Task: estimate the r2SCANh result for trigonal Ge2Te3 in No. 147.
Answer: volume of the unit cell (40 atoms) 1617 Å³

Q: What does rVV10 give for Ta4Te5Se3 in Cm?
A: The volume of the unit cell is 631.1 Å³ and the number of atoms in the cell is 24.

Q: What does r2SCAN+rVV10 give for LuMg2InO2(PO4)2 in P21/c?
A: The volume of the unit cell (32 atoms) is 388.8 Å³ and the volume per atom is 12.15 Å³.

Task: estimate the DFT-LDA result for tetragonal NbIr in No. 123.
Answer: volume of the unit cell 30.58 Å³ and number of formula units Z 1

Q: What does r²SCAN give for Ti3In in P4/mmm?
A: The volume of the unit cell is 72.64 Å³, the number of formula units Z is 1 and the volume per atom is 18.16 Å³.

Task: estimate the GGA-PBE result for monoclinic Sc2GeSiO7 in No. 8.
Answer: volume of the unit cell 270.4 Å³, number of formula units Z 2 and volume per atom 12.29 Å³

Q: What does AM05 give for tetragonal Ta4FeCo in No. 97?
A: The volume of the unit cell is 180.7 Å³ and the number of formula units Z is 2.

Q: What does r²SCAN give for monoclinic BaSi2O5?
A: The volume of the unit cell (Z = 12) is 1465 Å³.

Task: estimate the PET-OMat-S (machine-learned potential) result for monoclinic Y2Ru3Fe3Si4 in No. 10.
Answer: volume of the unit cell 181.6 Å³ and number of formula units Z 1

Task: estimate the PET-MAD-S 1.6+D3(BJ) (machine-learned potential) result for CsLaCdTe3 in Cmcm.
Answer: volume of the unit cell (24 atoms) 938.0 Å³ and volume per atom 39.08 Å³

Task: estimate the r²SCAN result for cubic Sr2IrPtZn6 in No. 225.
Answer: volume of the unit cell (Z = 4) 892.8 Å³

Q: What does r2SCAN+U give for tetragonal Ni4(PO4)3 in No. 122?
A: The volume of the unit cell is 776.0 Å³ and the number of formula units Z is 4.

Q: What does r²SCAN give for ScZr3Ni2 in Cmmm?
A: The volume of the unit cell (24 atoms) is 442.8 Å³.

Task: estimate the r²SCAN result for NaLuPb in P63/mmc.
Answer: volume of the unit cell 157.9 Å³ and number of atoms in the cell 6

Q: What does r2SCAN+rVV10 give for rhombohedral Cs6OBr3 in No. 167?
A: The volume of the unit cell (hexagonal axes, 60 atoms) is 2701 Å³ and the volume per atom is 45.02 Å³.

Q: What does BLYP give for rhombohedral NiS?
A: The volume of the unit cell (hexagonal axes, Z = 9) is 268.4 Å³.

Q: What does r²SCAN give for tetragonal Ba3Ti2O7 in No. 139?
A: The volume of the unit cell (Z = 2) is 342.2 Å³.

Task: estimate the r²SCAN result for triclinic CuMgMn4Ge2O12 in No. 1.
Answer: volume of the unit cell (20 atoms) 197.8 Å³

Task: estimate the r2SCAN+rVV10 result for orthorhombic SrLaInSeS3 in No. 62.
Answer: volume of the unit cell 693.3 Å³ and number of atoms in the cell 28

Q: What does PET-OMat-S (machine-learned potential) give for tetragonal Li3SbO4 in No. 139?
A: The volume of the unit cell is 152.8 Å³ and the number of atoms in the cell is 16.

Task: estimate the MACE-MPA-0+D3(BJ) (machine-learned potential) result for 4H-CdI2 in P63mc.
Answer: volume of the unit cell (Z = 2) 211.3 Å³ and volume per atom 35.22 Å³

Q: What does MACE-MPA-0 (machine-learned potential) give for rhombohedral Sc2CO in No. 166?
A: The volume of the unit cell (hexagonal axes) is 145.4 Å³ and the number of atoms in the cell is 12.

Task: estimate the GGA-PBEsol result for orthorhombic Ta3Rh5 in No. 65.
Answer: volume of the unit cell (16 atoms) 240.6 Å³ and volume per atom 15.04 Å³

Q: What does r²SCAN give for monoclinic Sr4Ca in No. 12?
A: The volume of the unit cell is 537.6 Å³ and the number of formula units Z is 2.

Q: What does r²SCAN give for tetragonal Pa2Pt2In in No. 127?
A: The volume of the unit cell (10 atoms) is 222.3 Å³ and the volume per atom is 22.23 Å³.

Task: estimate the BEEF-vdW result for tetragonal Rh4AuSn3 in No. 123.
Answer: volume of the unit cell 137.9 Å³ and number of formula units Z 1

Task: estimate the r2SCAN+rVV10 result for LiPbLaSe3 in P21/m.
Answer: volume of the unit cell 325.3 Å³, number of atoms in the cell 12 and volume per atom 27.11 Å³

Task: estimate the PET-OMat-S (machine-learned potential) result for orthorhombic CeAuOS in No. 67.
Answer: volume of the unit cell (16 atoms) 300.4 Å³

Q: What does r2SCAN+rVV10 give for monoclinic HgIn4Te7 in No. 5?
A: The volume of the unit cell (24 atoms) is 852.7 Å³.

Q: What does r2SCAN+U give for CsCaPuBr6 in P-31c?
A: The volume of the unit cell (Z = 2) is 783.7 Å³.

Task: estimate the PET-OMAD-S (machine-learned potential) result for cubic ScTi3Ru4 in No. 229.
Answer: volume of the unit cell 231.4 Å³, number of formula units Z 2 and volume per atom 14.46 Å³

Q: What does r²SCAN give for tetragonal PdAg2Zn3 in No. 123?
A: The volume of the unit cell is 90.06 Å³, the number of formula units Z is 1 and the volume per atom is 15.01 Å³.